Computed values

Crystal & Symmetry & Theory & Result \\
\hline
tetragonal Mg$_4$PtZn$_3$ & P4/mmm, No. 123 & r2SCAN & hyperbolic bandwidth 0.00 eV; absorptive part ε$_2$ of the interband dielectric function averaged from 800 to 2500 nm 68 \\
monoclinic Hf$_3$Zr$_4$Co$_2$ & C2/m, No. 12 & r2SCAN & imaginary part of the interband dielectric function at 0.5 eV 90; imaginary part of the interband dielectric function at 0.75 eV 55; imaginary part of the interband dielectric function at 1 eV 36; imaginary part of the interband dielectric function at 1.25 eV 30; imaginary part of the interband dielectric function at 1.5 eV 28; imaginary part of the interband dielectric function at 2 eV 22 \\